With r²SCAN, we obtain for KHf2SbO6 (space group No. 160) a cell volume V (hexagonal axes, 30 atoms) of 439.2 Å³. With r2SCAN+rVV10, we obtain for Cu6BSn2 (space group No. 225) a cell volume V (36 atoms) of 484.8 Å³. With GGA-PBEsol, we obtain for Ti6Ni17Ge4Si3 (space group No. 107) a cell volume V (Z = 2) of 712.2 Å³. Calculations on Ti5C2N3 (space group R-3m) with MACE-MPA-0 (machine-learned potential) yield a cell volume V (hexagonal axes, 30 atoms) of 293.4 Å³. With r²SCAN, we obtain for BaCuInP2 (space group C2/m) a cell volume V (Z = 4) of 488.6 Å³. With r²SCAN, we obtain for BaCuTeO6 (space group P-31c) a cell volume V of 264.5 Å³, a number of atoms in the cell of 18 and a volume per atom of 14.69 Å³. With r²SCAN, we obtain for NbMnIrNi (space group Pmmm) a cell volume V (Z = 1) of 55.25 Å³ and a volume per atom of 13.81 Å³. Calculations on CuPt-ordered Ga2AsSb (space group No. 160) with GGA-PBEsol yield a cell volume V (hexagonal axes) of 309.4 Å³ and a number of formula units Z of 3. Calculations on CaCuZnMnSe4 (space group P3m1) with r²SCAN yield a cell volume V of 1872 Å³, a number of atoms in the cell of 80 and a volume per atom of 23.40 Å³. Calculations on Na2POF5 (space group No. 44) with GGA-PBEsol (remark: doubtful) yield a cell volume V (Z = 2) of 266.8 Å³. With GGA-PBEsol, we obtain for Ca3NSb (space group No. 221) a cell volume V of 110.8 Å³, a number of atoms in the cell of 5 and a volume per atom of 22.16 Å³. Calculations on InGaPSb (space group No. 25) with PET-OMat-S (machine-learned potential) yield a cell volume V of 112.7 Å³ and a number of formula units Z of 1. Calculations on PaN2 (space group No. 15) with r²SCAN yield a cell volume V (24 atoms) of 356.4 Å³. Calculations on HfZrNb2Si4 (space group No. 47) with GGA-PBEsol yield a cell volume V of 130.7 Å³ and a number of formula units Z of 1. With r²SCAN, we obtain for Ti2NiRuSb2 (space group No. 122) a cell volume V of 434.9 Å³ and a number of formula units Z of 4. Calculations on SrSeO3 (space group No. 62) with r²SCAN yield a cell volume V (Z = 4) of 333.0 Å³. With MACE-MPA-0 (machine-learned potential), we obtain for K2H4CoS2O10 (space group P-1) a cell volume V (19 atoms) of 235.4 Å³ and a volume per atom of 12.39 Å³. With r2SCAN+U, we obtain for SrCaFe2O6 (space group No. 44) a cell volume V of 221.8 Å³ and a number of atoms in the cell of 20. With MACE-MPA-0+D3(BJ) (machine-learned potential), we obtain for rhombohedral WS2 a cell volume V (hexagonal axes, Z = 3) of 159.1 Å³. Calculations on Sr2CuO3 (space group No. 71) with LDA yield a cell volume V (Z = 2) of 165.2 Å³ and a volume per atom of 13.77 Å³. Calculations on Al3BAs4 (space group No. 215) with GGA-PBE yield a cell volume V of 167.7 Å³ and a number of formula units Z of 1. Calculations on Rb2AgRhCl6 (space group No. 225) with r2SCAN+rVV10 yield a cell volume V (40 atoms) of 990.4 Å³ and a volume per atom of 24.76 Å³. Calculations on Cu4ZrSnO6 (space group No. 8) with r²SCAN yield a cell volume V (Z = 2) of 304.1 Å³. Calculations on NaIBr6 (space group No. 2) with GGA-PBEsol yield a cell volume V of 299.9 Å³ and a number of atoms in the cell of 8. Calculations on Bi2TeSe2 (space group No. 8) with rVV10 yield a cell volume V (20 atoms) of 649.2 Å³ and a volume per atom of 32.46 Å³. With MACE-MPA-0 (machine-learned potential), we obtain for NaLiV2Se3S (space group No. 12) a cell volume V (32 atoms) of 593.7 Å³ and a volume per atom of 18.55 Å³. With r2SCANh, we obtain for Zn20Al19As18P3S20 (space group No. 8) a cell volume V of 3381 Å³, a number of formula units Z of 2 and a volume per atom of 21.13 Å³. With r²SCAN, we obtain for BaMgPtGe2 (space group No. 119) a cell volume V (10 atoms) of 221.6 Å³. With GGA-PBEsol, we obtain for Be3ZnTe3S (space group R3m) a cell volume V (hexagonal axes, Z = 3) of 511.3 Å³. With PBE+D3(BJ), we obtain for cubic CsPbBr3 a cell volume V (Z = 1) of 211.5 Å³ and a volume per atom of 42.29 Å³. Calculations on hexagonal NbB2 with PBE+D3 yield a cell volume V (3 atoms) of 27.09 Å³. With r²SCAN, we obtain for Fr2AgBiBr5Cl (space group No. 107) a cell volume V (Z = 2) of 720.7 Å³.